Computed values

[r2SCAN meta-GGA] Ag5Mg4Y in #123: plasma frequency = 6.31 eV, rms Fermi velocity = 8.93 ×10⁵ m/s, resistivity times mean free path = 11.7 ×10⁻¹⁶ Ω m², lowest plasma frequency = 5.75 eV, highest plasma frequency = 6.57 eV, resistivity times mean free path along best axis = 10.5 ×10⁻¹⁶ Ω m²
[r2SCAN meta-GGA] PuBa2N3 in #63: energy of formation = -1.0 eV per atom
[r2SCAN meta-GGA] monoclinic Sr2SiO4(010), a half-occupied layer of Sr2O2 termination above Sr, from the bulk band edges: surface electron affinity = -0.9 eV
[r2SCAN+rVV10 with HSE06 band edges] PtSe2/MoTe2 vdW heterojunction (remark: this method failed a lab check: barrier for holes): hole barrier from the lower sheet into the upper = 0.644 eV
[r2SCAN+rVV10] melt-quenched amorphous germanium-antimony-selenium (5 at.% Ge, 39 at.% Sb and 56 at.% Se) (remark: a learned potential made the glass): mean Born charge (Ge) = 2.56 e, mean Born charge (Sb) = 2.68 e, mean Born charge (Se) = -2.08 e
[r2SCAN meta-GGA] AuCuF4 in #2, at 300 K: median speed (heat carriers along the worst direction) = 0.85 km/s, median lifetime (heat carriers along the worst direction) = 4.9 ps
[r2SCAN+U+rVV10] Fe2MnI8 in #12: mean Bader charge (Mn) = 1.21 e, mean Bader charge (Fe) = 1.13 e, mean Bader charge (I) = -0.43 e
[r2SCAN meta-GGA] In3BN2P2 in #156: lowest optical phonon at the zone centre (negative if imaginary) = 38.82 cm⁻¹
[r2SCAN meta-GGA] Ga2NiLa in #65: calculated band gap = 0.0 eV
[r2SCAN meta-GGA] Al2MgO4 spinel: rms displacement along one axis (O, 0 K) = 4.9 pm, rms displacement along one axis (O, 300 K) = 6.2 pm, rms displacement along one axis (Mg, 0 K) = 4.6 pm, rms displacement along one axis (Mg, 300 K) = 6.2 pm, rms displacement along one axis (Al, 0 K) = 4.2 pm, rms displacement along one axis (Al, 300 K) = 5.7 pm
[GAM] Sc2MgGeO6 in #164, +1.6% biaxial strain in the (0001) plane: volume = 13 Å³ per atom
[PBEsol+DMFT at 600 K] Nb4BaO6 in #123: magnetic ions' share of the states at the poorer edge of the gap by DMFT, taken as 0 if there is no gap or a wide band sets it = 0.00 %
[r2SCAN+rVV10 with HSE06 band edges] tetragonal HfO2(101) grown on trigonal CaCd2P2(0001): valence offset (film less substrate) = -3.80 eV, conduction offset (film less substrate) = 0.882 eV
[r2SCAN meta-GGA] TiGe2O6 in #15: energy above hull = 51 meV/atom, cohesive energy = 5.55 eV/atom, density = 4.15 g/cm³
[r2SCAN+rVV10] In3Y2LaTe6 in #12: elastic constant (C11) = 58.5 GPa, elastic constant (C12) = 15.2 GPa, elastic constant (C13) = 23.2 GPa, elastic constant (C22) = 58.2 GPa, elastic constant (C23) = 22.9 GPa, elastic constant (C33) = 54.2 GPa
[r2SCAN+rVV10] CoTb7I12 in #148: mean phonon frequency = 95 cm-1, Debye temperature of the mean phonon frequency = 182 K, widest phonon gap = 98 cm-1, zero point energy = 17.6 meV/atom, isochoric specific heat at 298 K = 0.181 J/(g K)
[r2SCAN+rVV10] NbCuTl2S4 in #70: mean electron mass = 0.88 electron masses
[r2SCAN+rVV10] I-4 ZnAl2Te4(100) on Pnnm In4Se3(010): work of separation = 0.11 J/m², shortest distance across = 3.16 Å, interface dipole = -0.84 eV
[r2SCAN+U] V2HfCeO6 in #1: field gradient Vzz (Hf) = 18.4 ×10²¹ V/m², field gradient's asymmetry (Hf) = 0.21, quadrupole coupling size (Hf) = 1499 MHz, highest NQR line (Hf) = 320 MHz
[r2SCAN meta-GGA] Al3Ga8Sr3 in #71: unscreened plasma energy of free electrons = 4.40 eV, least unscreened plasma energy over polarisations = 3.51 eV, lowest plasmon = 13.10 eV, plasmonic quality −ε1/ε2 at 633 nm = 0.14, sunlight absorbed by an opaque piece = 33 %, daylight through a 10 nm film = 14 %
[r2SCAN meta-GGA] Ta5B6 in Cmmm, (131) surface, ending in B over TaB: tensile surface stress averaged over directions = 4.5 N/m
[r2SCAN meta-GGA] Al5PtIr4 in #123, 193Ir Mössbauer spectrum: mean isomer shift against Ir metal = -0.34 mm/s
[r2SCAN meta-GGA] Ni6Sc2C in #225: electrons per atom (filled shells, Sc 3d) = 1.9, band centre from the Fermi level (filled shells, Sc 3d) = -3.01 eV, electrons per atom (filled shells, Ni 3d) = 8.8, band centre from the Fermi level (filled shells, Ni 3d) = -2.38 eV, electrons per atom (filled shells, C 2p) = 3.6, band centre from the Fermi level (filled shells, C 2p) = -5.87 eV
[HSE06 hybrid DFT] PtAsP(210) in #198, P termination above P and 2 Pt, from the bulk band edges: surface electron affinity = 4.4 eV